When TlBa2BiS4 (C2/m) is calculated with r²SCAN+rVV10, the volume of the conventional unit cell (32 atoms) is 972.5 Å³.

When CdYAl (P63/mmc) is calculated with OFR2, the volume of the conventional unit cell is 133.5 Å³ and the number of formula units Z is 2.

We ran r2SCAN on YWN3 (R3c) and found that its volume of the conventional unit cell (hexagonal axes) is 367.8 Å³ and its number of atoms in the cell is 30.

We ran r²SCAN+rVV10 on Ca2In2S5 (P-3m1) and found that its volume of the conventional unit cell (9 atoms) is 224.3 Å³.

We ran MS-PBEl on CaNiCoC2 (I-4m2) and found that its volume of the conventional unit cell (Z = 2) is 116.2 Å³.

When ZrAsF (P21/c) is calculated with r²SCAN+rVV10, the volume of the conventional unit cell (Z = 16) is 817.0 Å³.

When Cu2SnSiO6 (Pmm2) is calculated with rVV10 (remark: not the ground state), the volume of the conventional unit cell is 123.9 Å³, the number of atoms in the cell is 10 and the volume per atom is 12.39 Å³.

When Pb3HgSeTe3 (Amm2) is calculated with PBEsol, the volume of the conventional unit cell (Z = 2) is 508.7 Å³ and the volume per atom is 31.79 Å³.

We ran PET-MAD-S 1.6 (machine-learned potential) on HgZn3S2Te2 (R3m) and found that its volume of the conventional unit cell (hexagonal axes, 24 atoms) is 608.3 Å³.

We ran r²SCAN+U on RbLaV2O6 (P4/mmm) and found that its volume of the conventional unit cell (Z = 1) is 152.3 Å³.

We ran vdW-DF3-opt2 on CuBiTe3 (Cmc21) and found that its volume of the conventional unit cell is 644.1 Å³ and its number of atoms in the cell is 20.

We ran HSE06 on V2SiO4 (Fd-3m) and found that its volume of the conventional unit cell (56 atoms) is 555.0 Å³ and its volume per atom is 9.910 Å³.